Computed values

r2SCAN+rVV10 with HSE06 band edges gives cubic ZnSe(100) on a cubic Na2Se(111) substrate, fit 2 a valence band step from the substrate to the film of 0.796 eV and a conduction band step from the substrate to the film of 0.190 eV.

r2SCAN+rVV10 with HSE06 band edges predicts that Fm-3m GeTe(100) on Fm-3m CaTe(100) has a valence band step from the substrate to the film of 0.81 eV and a conduction band step from the substrate to the film of -0.93 eV.

r2SCAN+rVV10 with HSE06 band edges predicts that TiO2(110) (P4_2/mnm) on a rhombohedral YOF(0001) substrate has a valence band step from the substrate to the film of -0.0794 eV and a conduction band step from the substrate to the film of -3.36 eV.

r2SCAN+rVV10 with HSE06 band edges gives tetragonal AlInP2(100) [zincblende (110)] on a cubic CaF2(110) substrate a valence band step from the substrate to the film of 6.22 eV and a conduction band step from the substrate to the film of -1.08 eV.

r2SCAN+rVV10 with dielectric-dependent hybrid r2SCAN band edges gives tetragonal InGaP2(100) [zincblende (110)] on a tetragonal CdSiAs2(110) substrate (remark: not checked against measurements) a valence band step from the substrate to the film of -0.20 eV and a conduction band step from the substrate to the film of 0.15 eV.

r2SCAN+rVV10 with HSE06 band edges predicts that tetragonal ZnSnP2(110) on a tetragonal AlInP2(112) [zincblende (110)] substrate, fit 2 (remark: not checked against measurements) has a valence band step from the substrate to the film of 0.32 eV and a conduction band step from the substrate to the film of -0.14 eV.

r2SCAN+rVV10 with HSE06 band edges gives cubic CdTe(110) on a cubic ScPtSb(110) substrate a valence band step from the substrate to the film of -1.54 eV and a conduction band step from the substrate to the film of -1.03 eV.

r2SCAN+rVV10 with dielectric-dependent hybrid r2SCAN band edges gives tetragonal BaTiO3(100) on a cubic Ge(100) substrate (remark: this method missed its lab check) a valence band step from the substrate to the film of -3.26 eV and a conduction band step from the substrate to the film of -0.23 eV. When the interface of Ge with BaTiO3 is measured, the conduction band offset is 0.1 eV (in size, approximate; epitaxial a-axis film on Ge with half-monolayer Sr template).

r2SCAN+rVV10 with HSE06 band edges predicts that tetragonal BaMoO4(101) on an orthorhombic NaAlF4(010) substrate has a valence band step from the substrate to the film of 2.22 eV and a conduction band step from the substrate to the film of -1.55 eV.

r2SCAN+rVV10 with HSE06 band edges gives orthorhombic CaSO4(010) on an orthorhombic BaBr2(100) substrate a valence band step from the substrate to the film of -1.67 eV and a conduction band step from the substrate to the film of 1.36 eV.

r2SCAN+rVV10 with HSE06 band edges predicts that R-3 MgTiO3(01-12) on C2/c GdNbO4(010) (remark: 4f levels left out) has a valence band step from the substrate to the film of 0.749 eV and a conduction band step from the substrate to the film of 0.828 eV.

r2SCAN+rVV10 gives cubic AlSb(110) on a tetragonal InGaSb2(112) [zincblende (110)] substrate (remark: not checked against measurements) a valence band step from the substrate to the film of -0.54 eV and a conduction band step from the substrate to the film of 0.86 eV.

r2SCAN+rVV10 with HSE06 band edges gives hexagonal SrAgP(10-12) on a tetragonal MgAs4(101) substrate a valence band step from the substrate to the film of 0.73 eV and a conduction band step from the substrate to the film of 0.27 eV.

r2SCAN+rVV10 with HSE06 band edges gives rhombohedral RbLuS2(0001) on a GaSe(0001) (P-6m2) substrate a valence band step from the substrate to the film of 1.15 eV and a conduction band step from the substrate to the film of 2.61 eV.

r2SCAN+rVV10 with HSE06 band edges gives cubic MgAl2O4(110) on a tetragonal AlInAs2(112) [zincblende (110)] substrate a valence band step from the substrate to the film of -3.82 eV and a conduction band step from the substrate to the film of 2.05 eV.

r2SCAN+rVV10 with HSE06 band edges gives orthorhombic GeS(001) on a SiO2(110) (I-42d) substrate a valence band step from the substrate to the film of 4.23 eV and a conduction band step from the substrate to the film of -1.91 eV.